compound, space group, system, functional, result
SnBeAg2Se4, I-4, point defect Sb(Sn), r2SCAN+rVV10 with HSE06 band edges, "ZPL position for hole capture by a center of charge 0 0.82 eV; relaxation energy for hole capture in charge state 0 0.22 eV; mean phonon energy ħω for hole capture at q = 0 25 meV; lower bound to the Huang-Rhys S factor for hole capture at a centre in charge state 0 8.9; ΔE_b (classical, nonradiative hole capture, q = 0) 0.39 eV; E_em (radiative h⁺ capture, initial charge 0) 0.59 eV"
Al3InAs4, P-43m, point defect V(As), DD-RSH-CAM, "ZPL position for hole capture by a center of charge 0 1.39 eV; relaxation energy for hole capture in charge state 0 0.40 eV; mean phonon energy ħω for hole capture at q = 0 22 meV; lower bound to the Huang-Rhys S factor for hole capture at a centre in charge state 0 17.9; ΔE_b (classical, nonradiative hole capture, q = 0) 0.62 eV; E_em (radiative h⁺ capture, initial charge 0) 0.99 eV"
HfBi2CaO6, R3, point defect Tb(Ca), r2SCAN with HSE06 band edges, "ZPL position for hole capture by a center of charge -1 3.11 eV; relaxation energy for hole capture in charge state -1 0.87 eV; mean phonon energy ħω for hole capture at q = -1 43 meV; lower bound to the Huang-Rhys S factor for hole capture at a centre in charge state -1 20.5; ΔE_b (classical, nonradiative hole capture, q = -1) 1.44 eV; E_em (radiative h⁺ capture, initial charge -1) 2.24 eV"
Mg4ZrN4, P-1, Ce on Zr's site, r2SCAN with HSE06 band edges, "E_ZPL (electron capture, initial charge +1) 1.65 eV; Franck–Condon relaxation energy on electron trapping by the +1 charge state 0.44 eV; average phonon energy ⟨ħω⟩ for electron trapping at a defect of charge +1 67 meV; lower-bound Huang-Rhys factor for capture of an electron by the defect with charge +1 6.6; classical electron capture barrier for charge state +1 0.82 eV; PL band maximum ħω_max for radiative capture of a CBM electron in charge state +1 1.20 eV"